Q: What does DFT (r2SCAN) give for Al2InPdSc4 (R-3m, No. 166)?
A: The quadrupole coupling size (In) is 42.5 MHz, the highest NQR line (In) is 7.08 MHz, the field gradient Vzz (Al) is 0.16 ×10²¹ V/m², the field gradient's asymmetry (Al) is 0.00, the quadrupole coupling size (Al) is 0.567 MHz and the highest NQR line (Al) is 0.170 MHz.

Q: What does DFT (r2SCAN) give for Mn3CrGe (Cm, No. 8)?
A: The quadrupole coupling size (Ge) is 9.24 MHz and the highest NQR line (Ge) is 1.54 MHz.

Q: What does DFT (r2SCAN) give for AlGa5In (P4/mmm, No. 123)?
A: The quadrupole coupling size (Al) is 0.508 MHz and the highest NQR line (Al) is 0.152 MHz.

Q: What does DFT (r2SCAN) give for SrIn4Sn (P6/mmm)?
A: The quadrupole coupling size (In) is 60.2 MHz, the highest NQR line (In) is 10.0 MHz, the field gradient Vzz (Sn) is -11.3 ×10²¹ V/m² and the field gradient's asymmetry (Sn) is 0.00.

Q: What does r2SCAN+U give for La2NiGaO6 (P21/c)?
A: The quadrupole coupling size (Ni) is 15.2 MHz, the highest NQR line (Ni) is 7.62 MHz, the field gradient Vzz (Ga) is -5.92 ×10²¹ V/m², the field gradient's asymmetry (Ga) is 0.13, the quadrupole coupling size (Ga) is 24.5 MHz and the highest NQR line (Ga) is 12.3 MHz.

Q: What does DFT (r2SCAN) give for VTa4Ge3 (I4/mcm, No. 140)?
A: The quadrupole coupling size (V) is 6.34 MHz and the highest NQR line (V) is 1.36 MHz.

Task: estimate the DFT (r2SCAN) result for Gd2Ti2O7 (Fd-3m).
Answer: quadrupole coupling size (Ti) 22.0 MHz and highest NQR line (Ti) 4.71 MHz

Q: What does DFT (r2SCAN) give for Ca2Ni3N2 (Cmce)?
A: The quadrupole coupling size (N) is 0.737 MHz and the highest NQR line (N) is 0.686 MHz.

Q: What does DFT (r2SCAN) give for MgPt(BO3)2 (R-3)?
A: The quadrupole coupling size (B) is 2.71 MHz, the highest NQR line (B) is 1.36 MHz, the field gradient Vzz (O) is 10.9 ×10²¹ V/m², the field gradient's asymmetry (O) is 0.93, the quadrupole coupling size (O) is 6.75 MHz and the highest NQR line (O) is 1.81 MHz.

Q: What does DFT (r2SCAN) give for Sr2Cu3ZnSn4 (P-4m2)?
A: The quadrupole coupling size (Zn) is 5.54 MHz and the highest NQR line (Zn) is 1.66 MHz.

Task: estimate the DFT (r2SCAN) result for Sn4PdSc (I4/mcm, No. 140).
Answer: quadrupole coupling size (Pd) 21.6 MHz, highest NQR line (Pd) 6.49 MHz, field gradient Vzz (Sn) -8.84 ×10²¹ V/m² and field gradient's asymmetry (Sn) 1

Task: estimate the DFT (r2SCAN) result for Pd2MgSc (P4/mmm, No. 123).
Answer: quadrupole coupling size (Mg) 0.451 MHz, highest NQR line (Mg) 0.135 MHz, field gradient Vzz (Pd) -2.07 ×10²¹ V/m², field gradient's asymmetry (Pd) 0.00, quadrupole coupling size (Pd) 33.0 MHz and highest NQR line (Pd) 9.91 MHz

Q: What does DFT (r2SCAN) give for YBiRuO6 (P-31c)?
A: The quadrupole coupling size (O) is 5.13 MHz and the highest NQR line (O) is 1.46 MHz.

Q: What does DFT (r2SCAN) give for GaPdMgSr (R3m, No. 160)?
A: The quadrupole coupling size (Mg) is 16.7 MHz, the highest NQR line (Mg) is 5.00 MHz, the field gradient Vzz (Pd) is 9.63 ×10²¹ V/m², the field gradient's asymmetry (Pd) is 0.00, the quadrupole coupling size (Pd) is 154 MHz and the highest NQR line (Pd) is 46.1 MHz.

Q: What does r2SCAN+rVV10 give for RbGeAt3 (P21/m)?
A: The quadrupole coupling size (Ge) is 26.4 MHz and the highest NQR line (Ge) is 4.40 MHz.

Task: estimate the DFT (r2SCAN) result for Ga2Pt2PdLa (P-3m1, No. 164).
Answer: quadrupole coupling size (Pd) 17.9 MHz, highest NQR line (Pd) 5.37 MHz, field gradient Vzz (Ga) 8.44 ×10²¹ V/m², field gradient's asymmetry (Ga) 0.00, quadrupole coupling size (Ga) 34.9 MHz and highest NQR line (Ga) 17.4 MHz

Task: estimate the DFT (r2SCAN) result for ordered Mo2In0.5Ga0.5C (P-6m2, No. 187).
Answer: quadrupole coupling size (Ga) 48.1 MHz, highest NQR line (Ga) 24.1 MHz, field gradient Vzz (C) 0.10 ×10²¹ V/m² and field gradient's asymmetry (C) 0.00

Q: What does DFT (r2SCAN) give for CuLuAs2 (P4/nmm, No. 129)?
A: The quadrupole coupling size (Cu) is 5.58 MHz and the highest NQR line (Cu) is 2.79 MHz.

Task: estimate the DFT (r2SCAN) result for HfPdSi (P-62m).
Answer: quadrupole coupling size (Pd) 43.8 MHz and highest NQR line (Pd) 11.6 MHz

Task: estimate the DFT (r2SCAN) result for IrNi2Nb (P4/mmm, No. 123).
Answer: quadrupole coupling size (Ni) 10.3 MHz and highest NQR line (Ni) 5.67 MHz

Q: What does r2SCAN+rVV10 give for Tl2RbGeS3 (C2/m, No. 12)?
A: The quadrupole coupling size (Ge) is 23.6 MHz and the highest NQR line (Ge) is 3.83 MHz.

Q: What does r2SCAN+rVV10 give for K2CrU2Se6 (C2/m)?
A: The quadrupole coupling size (Cr) is 3.46 MHz and the highest NQR line (Cr) is 1.76 MHz.

Task: estimate the DFT (r2SCAN) result for MgGaAl3 (P21/m).
Answer: quadrupole coupling size (Ga) 16.4 MHz and highest NQR line (Ga) 8.23 MHz

Q: What does DFT (r2SCAN) give for CaCoAgGe (P4/nmm)?
A: The quadrupole coupling size (Co) is 16.0 MHz, the highest NQR line (Co) is 3.42 MHz, the field gradient Vzz (Ag) is 12.9 ×10²¹ V/m², the field gradient's asymmetry (Ag) is 0.00, the field gradient Vzz (Ge) is 3.42 ×10²¹ V/m² and the field gradient's asymmetry (Ge) is 0.00.